First-principles data

Q: What does DFT (r2SCAN) give for orthorhombic Hf4Nb2O13 (space group Ima2, No. 46)?
A: The crystallographic density D_x is 9.18 g/cm³, the formation energy ΔE_cp relative to the most competing phases is 40 meV atom⁻¹ and the cohesive energy of the solid is 7.39 eV atom⁻¹.

In the lab, GeO2 (amorphous) shows a density of 3.604 g/cm³.
Q: What does DFT (r2SCAN) give for orthorhombic GeO2 (space group C2221, No. 20)?
A: The crystallographic density D_x is 3.58 g/cm³.

Task: estimate the r²SCAN+rVV10 result for rhombohedral Bi3Te4 (space group R-3m, No. 166) (remark: elastically unstable).
Answer: crystallographic density D_x 7.83 g/cm³

Q: What does DFT (r2SCAN) give for monoclinic Cu2CdSiSe2S2 (space group C2, No. 5)?
A: The crystallographic density D_x is 4.92 g/cm³, the formation energy ΔE_cp relative to the most competing phases is 12 meV atom⁻¹ and the cohesive energy of the solid is 3.61 eV atom⁻¹.

Task: estimate the r²SCAN+rVV10 result for amorphous Ta69Si23Al8 oxide (remark: a learned potential made the glass).
Answer: mass density ρ_m 5.99 g/cm³

Experimentally, MgGa2O4 (spinel, Fd-3m) has a density of 5.298 g/cm³ (X-ray density).
Task: estimate the DFT (r2SCAN) result for cubic MgGa2O4 (space group P213, No. 198).
Answer: crystallographic density D_x 5.28 g/cm³, formation energy ΔE_cp relative to the most competing phases 28 meV atom⁻¹ and cohesive energy of the solid 5.04 eV atom⁻¹

Task: estimate the DFT (r2SCAN) result for monoclinic Sr2LaNbO6 (space group P21/c, No. 14).
Answer: crystallographic density D_x 5.55 g/cm³, formation energy ΔE_cp relative to the most competing phases 16 meV atom⁻¹ and cohesive energy of the solid 6.39 eV atom⁻¹

Task: estimate the DFT (r2SCAN) result for monoclinic Ba3Cu4As4 (space group C2/m, No. 12).
Answer: crystallographic density D_x 6.04 g/cm³, formation energy ΔE_cp relative to the most competing phases 60 meV atom⁻¹, cohesive energy of the solid 3.73 eV atom⁻¹ and DOS(E_F) 0.20 per eV per atom

Task: estimate the DFT (r2SCAN) result for tetragonal BaAuSi3 (space group I4mm, No. 107).
Answer: crystallographic density D_x 6.740 g/cm³, nearest-neighbor distance averaged over all atoms 2.707 Å, unit-cell parameter a 4.515 Å, lattice parameter c 10.12 Å and average distance from the Au site to its 5 nearest neighbors 2.562 Å

Q: What does r²SCAN+rVV10 give for hexagonal WMo3Se8 (space group P-6m2, No. 187)?
A: The crystallographic density D_x is 7.39 g/cm³, the formation energy ΔE_cp relative to the most competing phases is 0 meV atom⁻¹ and the cohesive energy of the solid is 4.72 eV atom⁻¹.

Q: What does r²SCAN+rVV10 give for monoclinic Mg3Si2B14 (space group Pm, No. 6)?
A: The crystallographic density D_x is 2.37 g/cm³, the formation energy ΔE_cp relative to the most competing phases is 138 meV atom⁻¹ and the cohesive energy of the solid is 5.45 eV atom⁻¹.

Q: What does DFT (r2SCAN) give for tetragonal Cs4Pb3F10 (space group I4/mmm, No. 139)?
A: The crystallographic density D_x is 5.59 g/cm³, the formation energy ΔE_cp relative to the most competing phases is 8 meV atom⁻¹ and the cohesive energy of the solid is 3.87 eV atom⁻¹.

Task: estimate the DFT (r2SCAN) result for triclinic BaRh2SiS6 (space group P-1, No. 2).
Answer: crystallographic density D_x 4.07 g/cm³, formation energy ΔE_cp relative to the most competing phases 84 meV atom⁻¹ and cohesive energy of the solid 4.54 eV atom⁻¹

Q: What does DFT (r2SCAN) give for orthorhombic Sr2Th4H13 (space group Pmm2, No. 25)?
A: The crystallographic density D_x is 7.27 g/cm³, the formation energy ΔE_cp relative to the most competing phases is 11 meV atom⁻¹, the cohesive energy of the solid is 3.63 eV atom⁻¹ and the DOS(E_F) is 0.25 per eV per atom.

Task: estimate the DFT (r2SCAN) result for W57Ti35Zn8 amorphous alloy (remark: a learned potential made the glass; some cells are partly ordered).
Answer: mass density ρ_m 12.8 g/cm³

Task: estimate the DFT (r2SCAN) result for Ca2GaSnN3 (space group P-1).
Answer: crystallographic density D_x 4.97 g/cm³, formation energy ΔE_cp relative to the most competing phases 46 meV atom⁻¹ and cohesive energy of the solid 4.25 eV atom⁻¹